Computed values

Within r2SCAN+rVV10, Mn1 Na6 Te4 in P6₃mc, #186 is found to have a Pugh's ratio B/G of 2.64, a longitudinal wave speed c_L of 3.09 km/s, a transverse sound velocity of 1.55 km/s, a Debye-averaged speed of sound of 1.74 km/s, a θ_Debye of 166 K and a minimal lattice thermal conductivity (k_min) of 0.36 W m-1 K-1.

As1 Au4 Ge3 Sr2 in P-4m2, #115 was studied in DFT-r2SCAN (remark: metallic, and in good metals electrons carry most of the heat), where its Pugh's ratio B/G equals 3.45, its longitudinal wave speed c_L equals 3.42 km/s, its transverse sound velocity equals 1.57 km/s, its Debye-averaged speed of sound equals 1.77 km/s, its θ_Debye equals 188 K and its minimal lattice thermal conductivity (k_min) equals 0.47 W m-1 K-1.

Within DFT-r2SCAN, Ru3 Sc1 Sn2 in P-3m1, #164 (remark: metallic, and in good metals electrons carry most of the heat) is found to have a Pugh's ratio B/G of 1.85, a longitudinal wave speed c_L of 5.72 km/s, a transverse sound velocity of 3.20 km/s, a Debye-averaged speed of sound of 3.57 km/s, a θ_Debye of 419 K and a minimal lattice thermal conductivity (k_min) of 1.1 W m-1 K-1.

Within DFT-r2SCAN, Ru1 V1 Zr1 in Imma, #74 (remark: metallic, and in good metals electrons carry most of the heat) is found to have a Pugh's ratio B/G of 3.13, a longitudinal wave speed c_L of 5.81 km/s, a transverse sound velocity of 2.75 km/s, a Debye-averaged speed of sound of 3.10 km/s, a θ_Debye of 363 K and a minimal lattice thermal conductivity (k_min) of 0.98 W m-1 K-1.

Within r2SCAN+rVV10, Ag1 La2 Pd1 Sb4 in P-4m2, #115 (remark: metallic, and in good metals electrons carry most of the heat) is found to have a Pugh's ratio B/G of 2.48, a longitudinal wave speed c_L of 3.73 km/s, a transverse sound velocity of 1.91 km/s, a Debye-averaged speed of sound of 2.14 km/s, a θ_Debye of 216 K and a minimal lattice thermal conductivity (k_min) of 0.48 W m-1 K-1.

Within DFT-r2SCAN, Ca3 F2 Sn1 in Cmcm, #63 is found to have a Pugh's ratio B/G of 1.60, a longitudinal wave speed c_L of 4.98 km/s, a transverse sound velocity of 2.91 km/s, a Debye-averaged speed of sound of 3.22 km/s, a θ_Debye of 338 K and a minimal lattice thermal conductivity (k_min) of 0.75 W m-1 K-1.

Within r2SCAN+U+rVV10, MnSb2F8 in C2/m is found to have a Pugh's ratio B/G of 2.79, a longitudinal wave speed c_L of 3.54 km/s, a transverse sound velocity of 1.74 km/s, a Debye-averaged speed of sound of 1.96 km/s, a θ_Debye of 239 K and a minimal lattice thermal conductivity (k_min) of 0.65 W m-1 K-1.

As2 V3 in P4/m, #83 was studied in DFT-r2SCAN (remark: metallic, and in good metals electrons carry most of the heat), where its Pugh's ratio B/G equals 1.36, its longitudinal wave speed c_L equals 5.65 km/s, its transverse sound velocity equals 3.44 km/s, its Debye-averaged speed of sound equals 3.80 km/s, its θ_Debye equals 458 K and its minimal lattice thermal conductivity (k_min) equals 1.1 W m-1 K-1.